Compound	Space group	Theory	Remark	Total spin moment per formula unit [μB]
SrZrO3	Cmcm	r2SCAN	-	0.00
Li3GeBO5	Pna21	B3LYP	-	0.00
CoIr3	Pm-3m	r2SCAN	-	0.00
L12 VPd3	-	r2SCAN	-	0.00
K3MgP	P4/nmm	r2SCAN	the magnetic order is undecided	0.1
BaIn4P	Cmmm	r2SCAN	-	0.00
LiFeF4	Cmmm	PBE	not the ground state	5.00
Ta4WB5	Cmcm	PBE	-	0.00
Fe2Pt3Pd2	C2/m	r2SCAN	another spin order may be lower	8.12
delafossite SmCuO2	-	N12	other calculations of this phase find no net moment	5.0
Na2PO3	C2/m	HSE06	-	0.00
Ti2Al3	Fdd2	r2SCAN	-	0.00